Simulation summary

According to PBE, MoWSi4 [P4/nmm] has a volume of the conventional unit cell (12 atoms) of 164.0 Å³.
At the r²SCAN level, KMoOF2 [P4/mmm, No. 123] shows a volume of the unit cell of 71.25 Å³ and a number of atoms in the cell of 5.
According to HSEsol, BaSr4Ca [P4/mmm, No. 123] has a unit cell volume of 322.7 Å³ and a number of formula units Z of 1.
At the SevenNet-l3i5+D3(BJ) (machine-learned potential) level, SnP2O6F2 [P-3, No. 147] shows a cell volume V (Z = 1) of 151.6 Å³.